DFT results

Bi2Sn2Te5 (bismuth tin telluride) (P-3m1), hole transport by HSE06 + SOC => 600 K Seebeck coefficient when doped to 1e+18 carriers per cubic centimeter 110 uV/K, 600 K Seebeck coefficient when doped to 1e+19 carriers per cubic centimeter 128 uV/K, 600 K Seebeck coefficient when doped to 1e+20 carriers per cubic centimeter 180 uV/K, 600 K Seebeck coefficient when doped to 1e+21 carriers per cubic centimeter 69 uV/K
intermetallic LaZn3Al (Cmme) by DFT (r2SCAN) => mean Bader effective charge QB of La 1.47 e, mean Bader effective charge QB of Zn -0.67 e, mean Bader effective charge QB of Al 0.54 e
intermetallic LiSrMgAu2 (I-4m2) by DFT (r2SCAN) => width of the hyperbolic region 0.00 eV, absorptive part ε2 of the interband dielectric function averaged from 800 to 2500 nm 34
Y2Au5F21 (yttrium gold fluoride) (P2/c) by DFT (r2SCAN) => calculated density 6.10 g/cc
CaSnO3 (Cmcm), +1% uniaxial strain along [100] by r2SCAN+D3(BJ)-ATM => theoretical Eg 3.29 eV; vs experiment: unstrained CaSnO3 (orthorhombic perovskite, Pnma): band gap = 4.4 eV
Sr2SnSb4 (strontium tin antimonide) (P-4m2) by r2SCAN+rVV10 => number of electrons in occupied 5s states per Sn atom 1.4, occupied Sn 5s band center relative to the Fermi level -8.37 eV, number of electrons in occupied 5p states per Sn atom 2.5, number of electrons in occupied 5s states per Sb atom 1.7, occupied Sb 5s band center relative to the Fermi level -9.09 eV, number of electrons in occupied 5p states per Sb atom 3.9
KCu2TeCl8 (P-1) by r2SCAN+rVV10 => energy above the hull (EAH) 53 meV/atom, energy of cohesion 2.85 eV/atom, calculated density 3.04 g/cc, SOC-corrected formation energy -1.000 eV/atom
Ni15AlSi4 (nickel aluminum silicide) (P4/mmm) by DFT (r2SCAN) => Ni 3d projected DOS at the Fermi level (states/eV per Ni atom) 0.68, Al 3p projected DOS at the Fermi level (states/eV per Al atom) 0.047, Si 3p projected DOS at the Fermi level (states/eV per Si atom) 0.065
BaAgGe2 (barium silver germanide) (Cmcm) by DFT (r2SCAN) => L* value 72, a* value 0.00, CIE b* 9, CIELAB chroma C* 9
LiSrP (lithium strontium phosphide) (Pnma) by DFT (r2SCAN) => isotropic aggregate VS 3.070 km s⁻¹, Debye temperature from elastic constants 362.4 K
Eu2Ge (Pnma) by DFT (r2SCAN) => site-projected magnetic moment of Ge -0.20 Bohr magnetons
Sr3Mg2Ag4 (C2/m) by DFT (r2SCAN) => second-order elastic constant C11 44.6 GPa, second-order elastic constant C12 34.9 GPa, second-order elastic constant C13 23.3 GPa, second-order elastic constant C22 58.7 GPa, second-order elastic constant C23 26.3 GPa, second-order elastic constant C33 56.5 GPa
CaCoPdSi2 (calcium cobalt palladium silicide) (I-4m2) by DFT (r2SCAN) => fractional change in magnetic moment per fractional change in volume 1.88, K 109 GPa
CrCmTeO6 (P-31c) by r2SCAN+U => mean atomic volume 12.9 Å^3/atom
Ca2Pd4Ga3Sn (P-4m2) by DFT (r2SCAN) => mean Bader effective charge QB of Ca 1.46 e, mean Bader effective charge QB of Pd -0.93 e, mean Bader effective charge QB of Ga 0.20 e, mean Bader effective charge QB of Sn 0.21 e
ordered Hg0.25Cd0.75Te (210) (P-43m), top layer a half-occupied layer of Cd, then a half-occupied layer of Te, Cd (out of HgCd) and 2 Te, from the bulk band edges by r2SCAN+rVV10 => VBM depth below vacuum 5.16 eV